Simulation summary

Crystal & Symmetry & Method & Result \\
\hline
cubic perovskite ZrCaO$_3$ & - & DFT (PBEsol) & cell volume V 68.82 Å³; number of formula units Z 1; volume per atom 13.76 Å³ \\
NiRaH$_6$ & R$\bar{3}$m, rhombohedral & DFT (r2SCAN) & unit cell volume (hexagonal axes) 284.9 Å³; number of atoms in the cell 24 \\
ScTiRu6B & F-43m & DFT (PBEsol) & volume of the unit cell (Z = 4) 487.8 Å³; volume per atom 13.55 Å³ \\
FeCuTeS & I2$_1$2$_1$2$_1$, orthorhombic & DFT (r2SCAN) & volume of the unit cell (16 atoms) 347.4 Å³ \\
Dy2O3 & Ia-3 & revPBE & unit cell volume 1238 Å³; number of formula units Z 16 \\
Cu$_2$Y$_2$O$_5$ & C2/m, monoclinic & DFT (PBEsol) & cell volume V (Z = 2) 214.8 Å³; volume per atom 11.93 Å³ \\
CuAuSrSi$_2$ & I$\bar{4}$m2, tetragonal & DFT (r2SCAN) & unit cell volume (Z = 2) 185.7 Å³ \\
Ni$_2$N & P4$_2$/mnm, tetragonal & MACE-MPA-0 (machine-learned potential) & conventional cell volume (6 atoms) 56.70 Å³ \\
AlGa$_2$P$_2$Sb & P3m1, trigonal & PBEsol+D3 & volume of the unit cell (6 atoms) 136.2 Å³; volume per atom 22.70 Å³ \\
AgMgP & P4/nmm, tetragonal & r²SCANh & cell volume 105.2 Å³; number of atoms in the cell 6; volume per atom 17.53 Å³ \\
Nb$_2$LiSe$_4$ & P$\bar{3}$m1, trigonal & r²SCAN+rVV10 & cell volume 137.9 Å³; number of formula units Z 1 \\
SnV$_3$C & Cmcm, orthorhombic & DFT (r2SCAN) & cell volume V 272.2 Å³; number of atoms in the cell 20 \\